Computed values

Calculations on trigonal Li₂SrMgSb₂ (P3̄m1, #164) with r2SCAN yield a conventional cell volume (Z = 1) of 144.7 Å³.